Computed values

At the PET-OMat-S (machine-learned potential) level, As1 Nb1 P1 Ta1 in No. 44 shows a cell volume V of 134.9 Å³ and a number of formula units Z of 2.
At the r²SCAN+rVV10 level, LiNiCuSn in F-43m shows a unit cell volume (16 atoms) of 217.8 Å³.
At the WC level, LaZn2SnAs in P4/nmm shows a unit-cell volume of 217.4 Å³ and a number of atoms in the cell of 10.
According to MACE-MPA-0 (machine-learned potential), intermetallic Ag<sub>2</sub>Ni<sub>3</sub>Sn<sub>2</sub> in No. 166 has a unit-cell volume (hexagonal axes) of 342.1 Å³, a number of atoms in the cell of 21 and a volume per atom of 16.29 Å³.
According to r²SCAN+rVV10, Au1 Cr1 Se1 Te1 in No. 160 has a unit cell volume (hexagonal axes) of 297.6 Å³ and a number of atoms in the cell of 12.
At the AM05 level, the calcium nickel phosphide CaNi<sub>2</sub>P<sub>2</sub> in No. 139 shows a unit cell volume (10 atoms) of 137.7 Å³.
According to PW91, cubic NbN has a cell volume (8 atoms) of 88.57 Å³.
According to r²SCAN, intermetallic Sr<sub>3</sub>Rh<sub>4</sub>Zn<sub>4</sub> in No. 217 has a unit cell volume of 462.9 Å³, a number of atoms in the cell of 22 and a volume per atom of 21.04 Å³.
According to HSE06+D3, ordered Ca<sub>0.5</sub>Sr<sub>0.5</sub>PTe<sub>1.5</sub>Se<sub>1.5</sub> in No. 1 has a unit cell volume (10 atoms) of 316.6 Å³.
According to PET-OMat-S (machine-learned potential), the cobalt gold silicide CoAuSi<sub>2</sub> in No. 31 has a unit cell volume of 114.8 Å³, a number of formula units Z of 2 and a volume per atom of 14.35 Å³.
At the r²SCAN level, intermetallic TiMoAl<sub>4</sub> in No. 38 shows a cell volume (Z = 2) of 183.4 Å³ and a volume per atom of 15.28 Å³.
According to GGA-PBEsol, the yttrium niobium oxide YNbO<sub>4</sub> in No. 115 has a cell volume V (Z = 1) of 67.61 Å³.
According to r²SCANh, Pb16CrTi15O48 in I4/mmm has a volume of the unit cell of 1931 Å³ and a number of formula units Z of 2.
At the GGA-PBEsol level, VNi2Ge in I4/mmm shows a unit cell volume of 94.13 Å³, a number of atoms in the cell of 8 and a volume per atom of 11.77 Å³.
According to r²SCAN, the tantalum nickel hydride Ta<sub>4</sub>Ni<sub>3</sub>H in No. 38 has a volume of the unit cell (16 atoms) of 209.8 Å³.
At the SevenNet-0 (machine-learned potential) level, NbMoSi4 in P4/mmm shows a unit cell volume (Z = 1) of 85.89 Å³ and a volume per atom of 14.31 Å³.